When La₄O₃N (Pm-3m, cubic) is calculated with DFT-r2SCAN, the electronic density of states at the Fermi level N(EF) is 0.37 per eV per atom.

When La₂NiBeI (P-6m2, hexagonal) is calculated with r2SCAN+rVV10, the electronic density of states at the Fermi level N(EF) is 0.52 per eV per atom.